{"compound": "marcasite-type RuSb2", "space_group": "Pnnm", "method": "r²SCAN", "cell volume V [Å³]": 129.0, "number of atoms in the cell": 6}
{"compound": "Al3GaN3P", "space_group": "No. 8", "method": "LDA", "volume of the unit cell [Å³]": 200.6, "number of formula units Z": 2, "volume per atom [Å³]": 12.54}
{"compound": "Ir4CuAl3", "space_group": "P4/mmm", "method": "GGA-PBEsol", "volume of the conventional unit cell [Å³]": 105.6, "number of formula units Z": 1, "volume per atom [Å³]": 13.19}
{"compound": "Ca2ScAuO6", "space_group": "Fm-3m", "method": "MACE-MPA-0 (machine-learned potential)", "unit cell volume [Å³]": 516.3, "number of atoms in the cell": 40}
{"compound": "LaLiO2", "space_group": "No. 123", "method": "r2SCAN+U", "cell volume [Å³]": 51.60, "number of formula units Z": 1}
{"compound": "Ga7Ir3Ta20", "space_group": "No. 6", "method": "r²SCAN", "unit-cell volume (Z = 1) [Å³]": 499.5}
{"compound": "GeLi2O3", "space_group": "No. 36", "method": "PET-OMat-S+D3(BJ) (machine-learned potential)", "cell volume V (Z = 4) [Å³]": 253.6}
{"compound": "CaSc2Au4Al", "space_group": "R-3m", "method": "r²SCAN", "unit-cell volume (hexagonal axes, Z = 3) [Å³]": 472.8}
{"compound": "Sc2Ni2Sn", "space_group": "P4/mbm", "method": "PET-OMat-S (machine-learned potential)", "conventional cell volume [Å³]": 170.8, "number of formula units Z": 2}
{"compound": "CaO6PbSnTi", "space_group": "No. 216", "method": "GGA-PBEsol", "cell volume V [Å³]": 499.4, "number of formula units Z": 4}
{"compound": "ordered SrZr0.5Ti0.5O3", "space_group": "No. 25", "method": "GGA-PBEsol", "unit-cell volume (10 atoms) [Å³]": 131.3}
{"compound": "FeZn7", "space_group": "No. 225", "method": "GGA-PBEsol", "unit cell volume [Å³]": 424.4, "number of atoms in the cell": 32}
{"compound": "HfO6VZr", "space_group": "No. 156", "method": "GGA-PBE", "volume of the unit cell (Z = 1) [Å³]": 93.51}
{"compound": "CsIO6Si", "space_group": "No. 149", "method": "HSE", "volume of the conventional unit cell (9 atoms) [Å³]": 142.8, "volume per atom [Å³]": 15.87}
{"compound": "Ba2FeMoO6", "space_group": "No. 139", "method": "GGA-PBEsol", "cell volume (20 atoms) [Å³]": 260.2, "volume per atom [Å³]": 13.01}
{"compound": "Sn2ZrTiO6", "space_group": "I4mm", "method": "LDA", "conventional cell volume (20 atoms) [Å³]": 259.1}
{"compound": "GaAlSb2", "space_group": "P3m1", "method": "PET-OMAD-S (machine-learned potential)", "conventional cell volume [Å³]": 115.3, "number of atoms in the cell": 4}
{"compound": "AuCdSc2", "space_group": "No. 123", "method": "SevenNet-l3i5 (machine-learned potential)", "conventional cell volume (Z = 1) [Å³]": 85.79}
{"compound": "BiCGaO5", "space_group": "No. 19", "method": "r2SCAN+rVV10", "unit cell volume (Z = 4) [Å³]": 406.4}
{"compound": "H2S4Te2", "space_group": "No. 1", "method": "r2SCAN+rVV10", "cell volume (8 atoms) [Å³]": 179.8, "volume per atom [Å³]": 22.47}
{"compound": "GdAl2", "space_group": "Fd-3m", "method": "HSEsol", "conventional cell volume (24 atoms) [Å³]": 483.6}
{"compound": "Hg4S3Te", "space_group": "No. 6", "method": "GGA-PBEsol", "remark": "doubtful", "cell volume [Å³]": 219.8, "number of formula units Z": 1}
{"compound": "K2NaLaBr6", "space_group": "P21/c", "method": "r2SCAN+rVV10", "unit-cell volume (20 atoms) [Å³]": 671.6}
{"compound": "1T'-MoTe2", "method": "vdW-DF3-opt2", "unit cell volume [Å³]": 304.6, "number of formula units Z": 4}
{"compound": "MgPb3S6Sn2", "space_group": "No. 156", "method": "r²SCAN", "unit-cell volume (Z = 1) [Å³]": 293.1, "volume per atom [Å³]": 24.42}
{"compound": "GaNiV", "space_group": "No. 187", "method": "MACE-MPA-0 (machine-learned potential)", "unit cell volume (3 atoms) [Å³]": 38.10}
{"compound": "CuNb2Ru", "space_group": "No. 123", "method": "HISS", "unit cell volume (4 atoms) [Å³]": 59.93}
{"compound": "Nb6Ta5W", "space_group": "No. 71", "method": "r2SCAN+rVV10", "unit cell volume (24 atoms) [Å³]": 424.1, "volume per atom [Å³]": 17.67}
{"compound": "LiTlS2", "space_group": "I-42d", "method": "GGA-PBE", "unit cell volume [Å³]": 390.9, "number of atoms in the cell": 16}
{"compound": "GaGeZr6", "space_group": "No. 187", "method": "N12", "volume of the conventional unit cell (Z = 1) [Å³]": 159.8, "volume per atom [Å³]": 19.98}
{"compound": "LaAu2AgGa2", "space_group": "P-3m1", "method": "GGA-PBEsol", "volume of the conventional unit cell [Å³]": 120.1, "number of atoms in the cell": 6}
{"compound": "AsGa2In2P3", "space_group": "No. 9", "method": "PET-OMAD-S (machine-learned potential)", "unit cell volume [Å³]": 747.7, "number of formula units Z": 4}